DFT results

| crystal | symmetry | theory | remark | result |
|---|---|---|---|---|
| Pt2Al3 | P-3m1, #164 | EAM (force field) | - | unit cell volume 82.02 Å³; number of atoms in the cell 5; volume per atom 16.40 Å³ |
| CrCu5P | P4/mmm, #123 | MACE-MPA-0 (machine-learned potential) | not the ground state | volume of the unit cell 93.56 Å³; number of formula units Z 1 |